Calculated properties

With r²SCAN with the coupling to phonons, we obtain for Sc₅CN₄ in I4/m, No. 87 a Sommerfeld coefficient γ in r2SCAN, with any correction for spin-orbit coupling of 8.12 mJ/(mol K²). Calculations on Pd3Te2 in Cmcm with Eliashberg theory (on r²SCAN's linear response, with PBEsol's spin-orbit correction) yield a Sommerfeld coefficient γ in r2SCAN, with any correction for spin-orbit coupling of 11.10 mJ/(mol K²), a superconducting temperature by anisotropic Eliashberg theory in r2SCAN, with any correction for spin-orbit coupling of 3.3 K, an electron-phonon coupling λ of 0.76, a superconducting temperature by isotropic Eliashberg theory in r2SCAN, with any correction for spin-orbit coupling of 3.1 K, a spread of the superconducting gap over the Fermi surface in r2SCAN, with any correction for spin-orbit coupling of 44 % and a London penetration depth without defects in r2SCAN, with any correction for spin-orbit coupling of 58 nm. With Eliashberg theory (on r²SCAN's linear response, with PBEsol's spin-orbit correction), we obtain for ScZrOs2 in Fm-3m a Sommerfeld coefficient γ in r2SCAN, with any correction for spin-orbit coupling of 7.34 mJ/(mol K²), a superconducting temperature by anisotropic Eliashberg theory in r2SCAN, with any correction for spin-orbit coupling of 0.0 K, an electron-phonon coupling λ of 0.28, a superconducting temperature by isotropic Eliashberg theory in r2SCAN, with any correction for spin-orbit coupling of 0.0 K, a product of λ and the phonons' mean square energy in r2SCAN, with any correction for spin-orbit coupling of 125 meV² and a logarithmic mean energy of the phonons that couple of 18.2 meV. Calculations on MoInN₂ in P3m1, No. 156 (spin-orbit: if heavy) with r²SCAN with the coupling to phonons yield a Sommerfeld coefficient γ in r2SCAN, with any correction for spin-orbit coupling of 6.65 mJ/(mol K²). Calculations on Cu₂NaTe₂ in P-3m1, No. 164 with Eliashberg theory (on r²SCAN's linear response, with PBEsol's spin-orbit correction) yield a Sommerfeld coefficient γ in r2SCAN, with any correction for spin-orbit coupling of 9.16 mJ/(mol K²), a superconducting temperature by anisotropic Eliashberg theory in r2SCAN, with any correction for spin-orbit coupling of 0.0 K, an electron-phonon coupling λ of 0.321, a superconducting temperature by isotropic Eliashberg theory in r2SCAN, with any correction for spin-orbit coupling of 0.0 K, a product of λ and the phonons' mean square energy in r2SCAN, with any correction for spin-orbit coupling of 45 meV² and a logarithmic mean energy of the phonons that couple of 8.2 meV. With Eliashberg theory (on r²SCAN's linear response, with PBEsol's spin-orbit correction), we obtain for Sn₄InAg₃Ba₂ in P-4m2, No. 115 a Sommerfeld coefficient γ in r2SCAN, with any correction for spin-orbit coupling of 17.00 mJ/(mol K²), a superconducting temperature by anisotropic Eliashberg theory in r2SCAN, with any correction for spin-orbit coupling of 1.8 K, an electron-phonon coupling λ of 0.69, a superconducting temperature by isotropic Eliashberg theory of 1.6 K, a London penetration depth without defects in r2SCAN, with any correction for spin-orbit coupling of 63 nm and a coherence length without defects of 325 nm. Calculations on Pd₃Ca₂ in Immm, No. 71 with r²SCAN with the coupling to phonons yield a Sommerfeld coefficient γ in r2SCAN, with any correction for spin-orbit coupling of 4.04 mJ/(mol K²). Calculations on Nb₂Ti₃AlN₃ in P4/mmm, No. 123 (spin-orbit: if heavy) with r²SCAN with the coupling to phonons yield a Sommerfeld coefficient γ in r2SCAN, with any correction for spin-orbit coupling of 15.56 mJ/(mol K²). With Eliashberg theory (on r²SCAN's linear response, with PBEsol's spin-orbit correction), we obtain for Zr₃Hf in P6₃/mmc, No. 194 a Sommerfeld coefficient γ in r2SCAN, with any correction for spin-orbit coupling of 9.84 mJ/(mol K²), a superconducting temperature by anisotropic Eliashberg theory in r2SCAN, with any correction for spin-orbit coupling of 0.8 K, an electron-phonon coupling λ of 0.49, a superconducting temperature by isotropic Eliashberg theory of 0.8 K, a London penetration depth without defects in r2SCAN, with any correction for spin-orbit coupling of 64 nm and a coherence length without defects in r2SCAN, with any correction for spin-orbit coupling of 461 nm.